Computed values

Compound; Symmetry; Case; Theory; Remark; Result
Y3RuIr2In2Sn; Amm2; 193Ir Mössbauer spectrum; DFT (r2SCAN); -; isomeric shift of iridium referred to Ir metal 1.27 mm/s
hexagonal TiB2; -; -; DFT (r2SCAN); -; "Drude plasma frequency 3.69 eV; rms Fermi velocity ⟨v_F²⟩^(1/2) 5.78 ×10⁵ m/s; ρλ 23.0 ×10⁻¹⁶ Ω m²; lowest free-carrier plasma energy 3.59 eV; largest principal value of ωp 3.74 eV; figure of merit ρλ along the optimal transport axis 21.6 ×10⁻¹⁶ Ω m²"
TiIn2; P6/mmm; -; DFT (r2SCAN); -; "current spin polarization (I_maj − I_min)/(I_maj + I_min) -52 %; lowest plasma frequency ωp along any direction 3.71 eV; plasma frequency maximized over polarization directions 4.85 eV; ρλ figure of merit 15.9 10⁻¹⁶ Ω m²; minimum ρλ over the transport axes 11.6 10⁻¹⁶ Ω m²; resistivity–mean free path product along the least favorable axis 19.6 10⁻¹⁶ Ω m²"
RhPCl2; P3m1; nanosheet, 2 layers thick; vdW-DF2; -; cleavage energy 0.3 J/m²
BaZn2Hf2O7; I4/mmm; -; DFT (r2SCAN); -; volume 13 Å³ per atom
La3Ir8In; R3m; -; DFT (r2SCAN); -; volume 19 Å³ per atom
MgFe2Rh3; P4/mmm; -; DFT (r2SCAN); -; "mean Bader basin volume V_Bader of Mg 5.2 Å^3; mean Bader basin volume V_Bader of Fe 10.3 Å^3; mean Bader basin volume V_Bader of Rh 19.2 Å^3"
Cu2MgSiTe4; I-42m; -; hybrid DFT (HSE06); -; theoretical bandgap 1.6 eV
LuMg(110) (Pm-3m) on a GeS(001) (Pnma) substrate; -; -; r²SCAN+rVV10 with HSE06 band edges; this method failed a lab check: a barrier's change between two metals on one substrate; "Schottky barrier height for electrons 1.04 eV; Schottky barrier height for holes 0.65 eV"
C4H6CuN8; P21/c; -; r²SCAN+rVV10 and HSE06; -; "electronic contribution to the dielectric constant 2.77; ionic dielectric constant 1.60; RI 1.66; optical birefringence 0.386; sub-gap reflectivity R 0.062; optical polarizability 18.1 Å³ per formula unit"
Ca6AuN3; P21/m; -; DFT (r2SCAN); -; "average QTAIM charge of Ca 1.32 e; average QTAIM charge of Au -1.74 e; average QTAIM charge of N -2.05 e"
La3Au4Sn2; C2/m; -; DFT (r2SCAN); -; "spectral reflectance R(λ) at 450 nm 44 %; spectral reflectance R(λ) at 550 nm 50 %; spectral reflectance R(λ) at 633 nm 55 %; spectral reflectance R(λ) at 650 nm 55 %"